Calculated properties

N<sub>3</sub>Zr<sub>4</sub> [I4/mmm]; DFT-PBEsol; cell volume V (14 atoms) 189.4 Å³
RhAgCu4 [F-43m]; MS-B86bl; cell volume V (Z = 4) 306.4 Å³; volume per atom 12.77 Å³
dinickel silicide [P-62m]; DFT-PBEsol; cell volume V (9 atoms) 95.93 Å³
MgCdGe2P4 [P2221]; DFT-HSE06; cell volume V 355.8 Å³; number of formula units Z 2
ScNbO4 [Cmmm]; DFT (LDA); cell volume V 138.2 Å³; number of atoms in the cell 12
Sr3AsBi [Pmmn]; DFT-PBEsol; cell volume V 351.9 Å³; number of formula units Z 2
magnesium dicarbide [P4<sub>2</sub>/mnm]; r2SCAN+rVV10; cell volume V 75.84 Å³; number of formula units Z 2
LaScC2 [C2/m]; r2SCAN+rVV10; cell volume V 283.8 Å³; number of formula units Z 4
MgNa<sub>2</sub>Se<sub>4</sub>Sn [P2/m]; r2SCAN+rVV10; cell volume V 184.2 Å³; number of atoms in the cell 8; volume per atom 23.03 Å³
Ga<sub>5</sub>Sb<sub>3</sub>Se<sub>3</sub> [Pmm2]; DFT-r2SCAN; cell volume V (11 atoms) 309.2 Å³
2H-CuScO2 [P63/mmc]; r2SCAN+rVV10; cell volume V (8 atoms) 100.8 Å³
Ge<sub>2</sub>NiPt [P2<sub>1</sub>/m]; PET-OMat-S (machine-learned potential); cell volume V 119.8 Å³; number of atoms in the cell 8